Simulation summary

crystal & space group & method & hole self-trapping energy [eV] & single-particle level of the hole polaron measured from the VBM [eV] \\
\hline
MgNiF6 & R-3 & r²SCAN & 0.48 & 1.17 \\